Computed values

When MgPdSn2 in P21/m is calculated with DFT (r2SCAN), the orbital-resolved DOS at E_F for Pd 4d (eV⁻¹ per Pd atom) is 0.18, the orbital-resolved DOS at E_F for Sn 5s (eV⁻¹ per Sn atom) is 0.12 and the orbital-resolved DOS at E_F for Sn 5p (eV⁻¹ per Sn atom) is 0.29.
When a Ti2OsIr2Ge2(01-18) slab in R3m is calculated with DFT (r2SCAN) (remark: may be polar), the E_surf is 2.09 J/m^2.
We ran r²SCAN+rVV10 on C8H12CdN8O4 in P21/c and found that its single-crystal elastic constant C11 is 32.9 GPa, its single-crystal elastic constant C12 is 16.3 GPa, its single-crystal elastic constant C13 is 39.3 GPa, its single-crystal elastic constant C22 is 28.6 GPa, its single-crystal elastic constant C23 is 19.8 GPa and its single-crystal elastic constant C33 is 92.8 GPa.
We ran DFT (r2SCAN) on CaPdSi3 in I4mm and found that its electric field gradient V_zz at Ca is 1.28 ×10²¹ V/m², its η of the EFG at Ca is 0.00, its abs(C_Q) for Ca is 1.26 MHz, its max. NQR freq. (Ca) is 0.271 MHz, its electric field gradient V_zz at Pd is -3.99 ×10²¹ V/m² and its η of the EFG at Pd is 0.00.
When Ca3SeSi3 in Cmmm is calculated with hybrid DFT (HSE06), the mean atomic volume is 31.9 Å3/atom.
When Sc5Bi4 in I4/m is calculated with r²SCAN+rVV10, the net μ_spin (SOC) is 0.59 μB per formula unit.
We ran r²SCAN+U on MgV3O(PO4)3 in P21 and found that its theoretical minimum direct band gap is 0.87 eV.
We ran r²SCAN shifted to the HSE06 gap on α-lithium orthoborate and found that its refractive index n at 7° from [100] (λ = 589 nm) is 1.55, its real part of the refractive index for E ∥ b at 589 nm is 1.59 and its refractive index n for 589 nm light polarised almost normal to the a–b plane is 1.61.
When the NbPd3/AlSb(110) interface is calculated with r²SCAN with HSE06 band edges (remark: this method failed its lab check), the electron Schottky barrier is 0.92 eV and the hole Schottky barrier is 0.65 eV.
When PuTiO5 in C2/m is calculated with r²SCAN+U, the electric field gradient V_zz at Ti is 13.5 ×10²¹ V/m², the η of the EFG at Ti is 0.53, the abs(C_Q) for Ti is 80.7 MHz and the max. NQR freq. (Ti) is 16.8 MHz.
We ran PBEsol+DMFT at 600 K with a fixed double counting, paramagnetic on Tb2FeNiSi2 in Pmn21 (double counting: fixed, kelvin: 600) (remark: 4f levels left out; 4f moments left out) and found that its DMFT gap in the paramagnetic phase is 0.0 eV, its DMFT mass enhancement 1/Z is 1.70, its γ_DMFT per f.u. is 20.8 mJ/(mol K²), its largest persistent on-site moment along one axis in the paramagnetic DMFT solution is 1.14 μB and its largest equal-time local moment ⟨m_z²⟩^(1/2) from dynamical mean-field theory (DMFT) is 2.08 μB.
When Tl3Au2Br7 in I4/mmm is calculated with r²SCAN+rVV10, the D(E_F) is 0.12 per eV per atom.